Simulation summary

| compound | space group | system | theory | thermopower at 300 K for a doping level of 1e+18 cm⁻³ [μV/K] | thermopower at 300 K for a doping level of 1e+19 cm⁻³ [μV/K] | thermopower at 300 K for a doping level of 1e+20 cm⁻³ [μV/K] |
|---|---|---|---|---|---|---|
| CuZn2InSe4 | #121 | electron transport | HSE06 with spin–orbit coupling | -226 | -78 | -22 |